Simulation summary

## hexagonal AuNbZn4 (space group P6/mmm, #191)
DFT-r2SCAN results
unit cell volume (Z = 1): 91.38 Å³
volume per atom: 15.23 Å³

## Sb2Se3 (space group P-3m1)
r²SCAN+rVV10 results
cell volume (Z = 1): 138.5 Å³
volume per atom: 27.69 Å³

## tetragonal CuNd2S4 (space group I4/mmm, #139)
DFT-PBEsol results
conventional cell volume (14 atoms): 281.6 Å³

## wolframite-type zinc tungstate
AM05 results
cell volume: 131.9 Å³
number of atoms in the cell: 12

## triclinic ordered LiGaSe0.5S0.5Te (space group P1, #1)
DFT-HSE06 results
volume of the conventional unit cell: 204.5 Å³
number of atoms in the cell: 8

## hexagonal B4CTi3 (space group P63/mmc, #194)
DFT-r2SCAN results
unit cell volume: 142.9 Å³
number of formula units Z: 2

## orthorhombic barium monoferrite (BaFe2O4) (space group Ama2, #40)
r²SCAN+U results
conventional cell volume (Z = 4): 453.9 Å³

## tetragonal BaCaN2Sb2 (space group P-4m2, #115)
PET-MAD-S 1.6 (machine-learned potential) results
unit cell volume: 132.6 Å³
number of formula units Z: 1

## TaW3C4 (space group Pm-3m)
DFT-PBEsol results
volume of the conventional unit cell (8 atoms): 83.27 Å³

## tetragonal GaPd5Se (space group P4/mmm, #123)
PET-MAD-S 1.6 (machine-learned potential) results
unit cell volume: 111.0 Å³
number of formula units Z: 1
volume per atom: 15.86 Å³

## trigonal Ge2SbScSe5 (space group P3m1, #156)
DFT (LDA) results
conventional cell volume (9 atoms): 210.5 Å³

## hexagonal Ag4Mg6Y (space group P-6m2, #187)
DFT-r2SCAN results
unit cell volume (Z = 1): 229.6 Å³

## NaCrSe2 (space group R-3m)
DFT-PBE results
unit-cell volume (hexagonal axes, 12 atoms): 253.1 Å³
volume per atom: 21.09 Å³

## tetragonal AuSb (space group I4/mmm, #139)
PET-MAD-S 1.6 (machine-learned potential) results
cell volume (8 atoms): 187.9 Å³

## monoclinic AlBN2 (space group Cm, #8)
DFT (LDA) results
unit cell volume (16 atoms): 134.8 Å³

## orthorhombic CuOSSr (space group Cmcm, #63)
DFT-PBEsol results
volume of the conventional unit cell (Z = 4): 294.0 Å³

## Cd2ZnTe3 (space group Imm2)
bond-order (force field) results
unit cell volume (Z = 2): 380.0 Å³

## C15 CaPt2 (space group Fd-3m, #227)
DFT-r2SCAN results
cell volume (24 atoms): 448.1 Å³
volume per atom: 18.67 Å³

## rhombohedral Si3Sn (space group R3m, #160)
DFT-PBEsol results
unit-cell volume (hexagonal axes): 559.5 Å³
number of formula units Z: 6

## orthorhombic sulphur (S) (space group C2221, #20)
DFT (LDA) results
unit cell volume: 175.4 Å³
number of atoms in the cell: 8

## orthorhombic H3OV (space group Aem2, #39)
rev-vdW-DF2 results
conventional cell volume (Z = 4): 219.8 Å³

## tetragonal CoRu5Ta2 (space group P4/mmm, #123)
DFT-r2SCAN results
unit cell volume (Z = 1): 113.1 Å³

## rhombohedral ordered Ga0.75Al0.25P0.5Sb0.5 (space group R3m, #160)
r²SCAN+SOC results
unit-cell volume (hexagonal axes): 589.6 Å³
number of atoms in the cell: 24
volume per atom: 24.57 Å³

## tetragonal AgF6PdRb2 (space group I4/mmm, #139)
PW91 results
unit cell volume (Z = 2): 343.8 Å³